DFT results

[PET-OMat-S (machine-learned potential)] Ru3Ni (space group P4/mmm, No. 123) (remark: without LO-TO splitting): ω_max(Γ) = 233 1/cm
[PET-OMat-S (machine-learned potential)] CsFe2As2 (space group I4/mmm, No. 139): shear modulus (VRH average) = 20.95 GPa, isotropic Young's modulus in the Voigt–Reuss–Hill (VRH) scheme = 51.65 GPa, C11 = 58.28 GPa, C12 = 6.23 GPa, C13 = 28.32 GPa, C33 = 51.76 GPa
[r2SCAN+rVV10] PtSnS4 (space group C2/m, No. 12): electron mass parallel to the b-axis = 0.39 m₀, electron m* at 17° relative to [10−1] = 0.91 m₀, electron m* at 16° relative to [101] = 1.8 m₀
[HSE06+SOC] BaAu2SiS4 (space group I222, No. 23): undoped thermopower at 900 K with ∇T along a = -618 uV/K, S_b (undoped, 900 K) = 185 uV/K, undoped c-axis Seebeck coefficient at 900 K = -70 uV/K
[r2SCAN] HfRuSi2 (space group Immm, No. 71): average Bader charge of Hf = 1.59 e, average Bader charge of Ru = -1.02 e, average Bader charge of Si = -0.29 e
[r2SCAN] Bi2Te2O7 (space group C2/m): pressure derivative of the band gap = 66.4 meV/GPa, calculated change in band gap per unit volumetric strain = -1.80 eV, calculated V(∂E_g^dir/∂V) = -2.02 eV, bulk modulus of elasticity = 27.1 GPa
[r2SCAN] NaInSiF6 (space group P312, No. 149): V/N = 16.1 Å³/atom
[r2SCAN] LaRuBN (space group P4/nmm): unit cell dimension a = 3.775 Å, unit-cell parameter c = 7.861 Å, D_calc = 7.849 g cm⁻³, mean NN distance = 1.939 Å
[r2SCAN+rVV10] Cs2Ag2ThSe4 (space group C2/m, No. 12): gravimetric heat capacity at constant volume (298 K) = 0.213 J g⁻¹ K⁻¹
[r2SCAN] Fe5Ga2Si (space group P4/mmm, No. 123): V/N = 12.1 Å³/atom
[r2SCAN+U] Li5MoO5 (space group C2/m): average Bader volume of Li = 3.1 Å3, average Bader volume of Mo = 9.2 Å3, average Bader volume of O = 15.9 Å3
[r2SCAN] KBa2RuNb2O9 (space group P-3m1): magnetic moment per atom = 0.07 μB per atom